{"compound": "Tm5Mg24", "space_group": "I-43m", "method": "r2SCAN meta-GGA", "unit-cell volume (Z = 2) [Å³]": 1393}
{"compound": "Al4 Ca3 Sn2", "space_group": "P-62m, #189", "method": "MACE-MPA-0 (machine-learned potential)", "unit cell volume (Z = 1) [Å³]": 215.7}
{"compound": "chalcopyrite AgInS2", "space_group": "I-42d", "method": "PET-MAD-S 1.6 (machine-learned potential)", "unit-cell volume (Z = 4) [Å³]": 393.9}
{"compound": "Cd1 Ga1 In1 Se4", "space_group": "I-4, #82", "method": "DFT-LDA", "conventional cell volume (14 atoms) [Å³]": 355.4, "volume per atom [Å³]": 25.38}
{"compound": "Ge1 Si3 Y4", "space_group": "Cm, #8", "method": "MS1", "cell volume V [Å³]": 352.3, "number of formula units Z": 2}
{"compound": "As2 Os3", "space_group": "P-3m1, #164", "method": "r2SCAN meta-GGA", "cell volume (5 atoms) [Å³]": 77.49}
{"compound": "Ag1 Cu1 Ga1 Sc1", "space_group": "F-43m, #216", "method": "r2SCAN meta-GGA", "cell volume V [Å³]": 256.9, "number of atoms in the cell": 16}
{"compound": "Ca1 Co1 Ni1 Si2", "space_group": "Imma, #74", "method": "SevenNet-0 (machine-learned potential)", "unit cell volume (40 atoms) [Å³]": 607.0}
{"compound": "Au1 Ca1 Hg3", "space_group": "I4mm, #107", "method": "r2SCAN meta-GGA", "volume of the unit cell [Å³]": 247.6, "number of atoms in the cell": 10}
{"compound": "Ba2Pd4InSb3", "space_group": "P-4m2", "method": "r2SCAN meta-GGA", "cell volume V (Z = 1) [Å³]": 244.1}
{"compound": "In2AlGaP4", "space_group": "Cm", "method": "SevenNet-l3i5 (machine-learned potential)", "conventional cell volume [Å³]": 376.4, "number of formula units Z": 2, "volume per atom [Å³]": 23.53}
{"compound": "Be4 Hg2 Se3 Te5 Zn2", "space_group": "Cm, #8", "method": "DFT (PBEsol)", "cell volume V [Å³]": 779.8, "number of atoms in the cell": 32}
{"compound": "Ba1 Br1 H1 Se1", "space_group": "P63mc, #186", "method": "AM05", "unit-cell volume (8 atoms) [Å³]": 245.6}
{"compound": "hexagonal magnesium diboride", "method": "DFT (PBEsol)", "unit cell volume [Å³]": 28.45, "number of atoms in the cell": 3}
{"compound": "Br6 Hg1 Tl1 U1", "space_group": "P-31c, #163", "method": "r2SCAN+U", "cell volume [Å³]": 763.7, "number of formula units Z": 2}
{"compound": "topaz-type Al2GeO4F2", "method": "HSE06 hybrid DFT", "conventional cell volume (36 atoms) [Å³]": 366.5}